First-principles data

Calculations on a neutral Ba vacancy in orthorhombic BaB2S3O13 (No. 62) (barium chemical potential at its upper limit) with DFT (r2SCAN) yield a formation energy before geometry optimization of 13.29 eV and a ΔM_net of 2 μ_B.
Calculations on K2GaF5 (P4/mmm) with DFT (LDA) yield a cell volume per atom of 15.5 Å³ per atom.
With WC, we obtain for rhombohedral Ca3SeO6 (No. 148) an effective mass of electrons of 0.66 m₀.
With r2SCAN+rVV10, we obtain for rhombohedral Tl3Pu3HfS8 (No. 166) a per-atom electron population of the occupied Hf(5d) states of 2.5, a per-atom electron population of the occupied S(3p) states of 4.5 and a normalized first moment of the occupied S 3p projected density of states about the VBM of -3.07 eV.
With G0W0 with the Bethe-Salpeter equation (from r2SCAN), we obtain for triclinic (As2F2)(AsCl3)6 (No. 2) a computed optical bandgap at the G0W0/BSE level of 2.61 eV, a G0W0-BSE energy of the first direct exciton of 2.61 eV and a computed exciton binding energy E_b accounted for in the optical band gap of 2.12 eV.
Calculations on triclinic disilver dimolybdate with RPBE (remark: it relaxed far from the starting structure; of the electrons alone, at long wavelengths) yield a refractive index n of 1.69 and a birefringence magnitude of 0.332.
Calculations on melt-quenched amorphous Hf–Al–Si–O–N (21.6 at.% Hf, 13.5 at.% Al, 3.5 at.% Si, 42.9 at.% O and 18.4 at.% N) with r2SCAN+rVV10 (remark: a learned potential made the glass) yield a material density of 7.36 g/cc.
Calculations on Nb3Mo13 (Pm-3m) with DFT (r2SCAN) (remark: metallic, and in good metals electrons carry most of the heat) yield a B/G of 2.23, a compressional wave velocity of 6.43 km/s, a speed of sound (transverse waves) of 3.41 km/s, a mean sound velocity v_m of 3.81 km/s, a Debye temperature of 450 K and a minimum lattice thermal conductivity of 1.2 W/m-K.
Calculations on triclinic KMn(HSO4)(SO4)·2H2O (No. 1) with r2SCAN+U yield a hole effective mass along a direction 25° from [1−1−1] of 6.5 m₀ and a hole effective mass along a direction 23° from [111] of 23 m₀.
Calculations on triclinic CuAl3Se5 (No. 1) with DFT (r2SCAN) yield a B_0 of 46 GPa.
With DFT (r2SCAN), we obtain for monoclinic Ti8CuSn2 (No. 12) a magnetization M of 0.00 Bohr magnetons per atom.
With hybrid DFT (HSE06), we obtain for Rb2NaLiSe2 (Ibam) a computed E_g (direct) of 3.22 eV, a computed band gap including spin-orbit coupling of 3.03 eV and a computed direct gap E_g,dir with spin-orbit coupling included of 3.10 eV.
With DD-r2SCANH, we obtain for a vanadium dopant on a Sb site (3-fold site) in stibnite diantimony trisulfide (dopant: V, 12.5%) a computed width of the largest electronic gap close to E_F of 1.192 eV, a computed energy gap between occupied and unoccupied states of 1.192 eV, a total spin moment per cell of 2 μ_B and a highest spin magnetic moment among all atomic sites of 1.894 μ_B. In the lab, undoped Sb2S3 (orthorhombic, Pnma) shows a band gap of 1.7 eV (300 K).
With DFT (r2SCAN), we obtain for tetragonal Hf3Au4 (No. 139) a worst-axis ρ_0λ of 56.8 ×10⁻¹⁶ Ω m².
With DFT (r2SCAN), we obtain for Co3Pd (Pmmn) an a of 4.112 angstrom, a lattice parameter b of 5.146 angstrom, a unit-cell parameter c of 4.496 angstrom, a D_calc of 9.889 g/cc and a mean nearest-neighbour distance of 2.478 angstrom.
With r2SCAN+rVV10, we obtain for melt-quenched amorphous Hf–Ba–O (30.8 at.% Hf, 3.8 at.% Ba and 65.4 at.% O) (remark: a learned potential made the glass) a specific heat capacity in the harmonic approximation at 100 K of 0.120 J g⁻¹ K⁻¹, a specific heat capacity in the harmonic approximation at 150 K of 0.174 J g⁻¹ K⁻¹, a specific heat capacity in the harmonic approximation at 200 K of 0.217 J g⁻¹ K⁻¹, a specific heat capacity in the harmonic approximation at 250 K of 0.248 J g⁻¹ K⁻¹, a specific heat capacity in the harmonic approximation at room temperature of 0.271 J g⁻¹ K⁻¹ and a specific heat capacity in the harmonic approximation at 400 K of 0.301 J g⁻¹ K⁻¹.
Calculations on rhombohedral Ba2In17 (No. 166) with DFT (r2SCAN) yield a plasma energy of 4.50 eV, a Fermi-surface rms average of v_F of 7.14 ×10⁵ m/s, a λ × ρ_0 of 18.6 ×10⁻¹⁶ Ω m², a lowest Drude plasma frequency of 4.29 eV, a maximum plasma frequency of 4.89 eV and a product of bulk resistivity and mean free path (ρ_0λ) along the optimal axis of 16.5 ×10⁻¹⁶ Ω m².
Calculations on Au7SnRuSb7F48 (P1) with r2SCAN+rVV10 (remark: the magnetic order is undecided) yield a maximum atomic magnetic moment μ_max of 2.98 μ_B, a magnetization of 0.05 T and a magnetic energy difference ΔE = E_other − E_FM (lowest-energy other order) of 0.0 meV per magnetic atom.
With r2SCAN with HSE06 band edges, we obtain for Sb on Al's site in wurtzite AlN (P63mc) a transition level ε(−/2−) measured from the VBM of 5.00 eV and a transition level ε(−/2−) measured down from the CBM of 0.60 eV.
Calculations on monoclinic Cr2Rh3Pt4 (No. 12) with DFT (r2SCAN) yield a ΔE_f of -0.23 eV per atom.
With r2SCAN+U, we obtain for monoclinic Ag2CuMnO4 (No. 10) a magnetization M of 0.00 Bohr magnetons per atom.
Calculations on conduction electrons in rhombohedral Sr2O(CN2) (No. 166) with HSE06 + spin-orbit coupling yield a S (900 K, doping 1e+18 cm⁻³) of -735 μV/K, a S (900 K, doping 1e+19 cm⁻³) of -536 μV/K, a S (900 K, doping 1e+20 cm⁻³) of -340 μV/K and a S (900 K, doping 1e+21 cm⁻³) of -157 μV/K.
Calculations on orthorhombic ZnScGaO4 (No. 74) with DFT (r2SCAN) yield a per-atom electron population of the occupied Ga(4p) states of 0.7, a normalized first moment of the occupied Ga 4p projected density of states about the VBM of -3.35 eV, a per-atom electron population of the occupied O(2p) states of 5.1 and a normalized first moment of the occupied O 2p projected density of states about the VBM of -2.09 eV.
Calculations on holes in the valence band of tetragonal Ba2Sr2Bi2S (No. 139) with r2SCAN + spin-orbit coupling (remark: The undoped crystal's own electrons and holes change the coefficient by 10 μV/K or more up to 10¹⁸ per cm³ at 600 K and up to 10¹⁹ at 900 K, and the second set's often at heavier doping and lower temperature too. Those values hang on the gap, and on giving electrons and holes the same relaxation time. r2SCAN usually makes a gap too narrow) yield a S (300 K, doping 1e+18 cm⁻³) of 446 μV/K, a S (300 K, doping 1e+19 cm⁻³) of 255 μV/K, a S (300 K, doping 1e+20 cm⁻³) of 94 μV/K and a S (300 K, doping 1e+21 cm⁻³) of 15 μV/K.
With r2SCAN+U, we obtain for Li4Mn3Fe(BO3)4 (P1) an effective mass of holes in the [110] direction of 44 m₀.
With r2SCAN+rVV10, we obtain for zircon-type ZrSiO4(100) on fluorite CaF2(111) a W_sep of 0.97 J/m2, a minimum atom–atom distance between film and substrate of 2.06 angstrom and an interfacial dipole energy of 0.82 eV.
With DFT (r2SCAN), we obtain for Ag2CuTeS4 (I-4) a cell volume per atom of 22.9 Å³ per atom.
With DFT (r2SCAN), we obtain for cubic Ru3Ge7 (No. 229) a wavelength of the dip in reflectivity of 650 nm and a dip reflectance of 36 %.
With DFT-PBEsol, we obtain for ScCoPdSn (P4/nmm) a ΔE_f of -0.67 eV per atom.
With r2SCAN+rVV10, we obtain for tetragonal FrPbI2Br (No. 123) an average Bader charge of Fr of 0.88 e, an average Bader charge of Pb of 1.07 e, an average Bader charge of I of -0.63 e and an average Bader charge of Br of -0.69 e.
With DFT (r2SCAN), we obtain for Hf3Pt12Zn (P4/mmm) a real permittivity ε′ at 633 nm of 19 and an imaginary part of the relative permittivity at 633 nm of 43.
With DFT (r2SCAN), we obtain for trigonal Bi2Mg4O9 (No. 165) an elastic constant C11 of 255 GPa, an elastic constant C12 of 103 GPa, an elastic constant C13 of 78.2 GPa, an elastic constant C33 of 240 GPa, an elastic constant C44 of 73.6 GPa and an elastic constant C14 of 8.2 GPa.